With MACE-MPA-0 (machine-learned potential), we obtain for Fe3Ni in R-3m, rhombohedral a VRH shear modulus G of 74.72 GPa, an E_Hill of 197.6 GPa, an elastic stiffness constant C11 of 319.8 GPa, an elastic stiffness constant C12 of 136.2 GPa, an elastic stiffness constant C13 of 103.3 GPa and an elastic stiffness constant C33 of 345.1 GPa.
With HSE06, we obtain for the Ba_Hf-S_O associate in monoclinic HfO2 in P2_1/c, monoclinic (remark: Ba_Hf–S_O(+4) may not be converged) a metastable (4+/3+) CTL above the VBM of 2.35 eV and a metastable (4+/3+) CTL below the CBM of 3.34 eV.
Calculations on the 121Sb Mössbauer effect in Y2CoSb in P2_1/m, monoclinic with r2SCAN yield an isomer shift at Sb nuclei (InSb standard) of 1.86 mm/s, an antimony nuclear quadrupole coupling e²Qq of -0.88 mm/s, an electric field gradient Vzz at Sb of 2.00 ×10²¹ V/m² and a Sb-site field-gradient asymmetry parameter of 0.24.
With LDA, we obtain for the (11-20) surface of InAlAsSb in R3m (8.6 Å film) (remark: doubtful: it includes the strain energy of another functional's geometry) a surface formation energy of 0.59 J m⁻².
With r2SCAN+rVV10, we obtain for Y6BiAs2Se3 in C2/m an average QTAIM atomic volume of Y of 16.1 Å^3, an average QTAIM atomic volume of Bi of 39.6 Å^3, an average QTAIM atomic volume of As of 33.6 Å^3 and an average QTAIM atomic volume of Se of 32.9 Å^3.
Calculations on HfCu2Zn10 in Fmmm with r2SCAN yield a mean atoms-in-molecules (AIM) charge on Hf of 1.52 e, a mean atoms-in-molecules (AIM) charge on Cu of -0.29 e and a mean atoms-in-molecules (AIM) charge on Zn of -0.09 e.
Calculations on Ti5Li3 in P4/mmm, tetragonal with PBEsol yield a ΔEf of 0.21 eV/atom.
Calculations on monoclinic CsH2PO4 in P2_1/m, monoclinic with vdW-DF-cx yield a ΔEf of -1.89 eV/atom. In the lab, CsH2PO4 (P21/m) shows a formation enthalpy of -374 kcal/mol (298 K).
Calculations on Mg3ZnO4 in Pm-3m with r2SCAN shifted to the HSE06 gap yield an absorption threshold for vertical transitions at α = 10 μm⁻¹ of 5.96 eV, a linear absorption coefficient (direct transitions, 589 nm) of 0.00 per μm and an ideal PCE at 0.5 μm absorber thickness (direct transitions only) of 0.0 %.
Calculations on NdCuMgSe3 in P21/m with r2SCAN yield an energy offset between the first and second valence bands of 0.17 eV.
Calculations on O vacancy in Sm2O2(CN2) in P-3m1 with DD-RSH-CAM (remark: further charges may be stable; 4f levels left out) yield a (2+/1+) CTL above the VBM of 3.25 eV, a (2+/1+) CTL below the CBM of 2.85 eV, a (1+/0) CTL above the VBM of 4.19 eV, a donor ionization energy (1+/0) of 1.90 eV, an acceptor ionization energy (0/1−) of 5.28 eV and a (0/1−) CTL below the CBM of 0.82 eV.
With r2SCAN, we obtain for ScTiCoNiAs2 in R3m, rhombohedral a crystal density of 6.54 g/cc, an energy above the lowest-energy combination of other phases of 31 meV per atom and a cohesive energy of 4.92 eV/atom.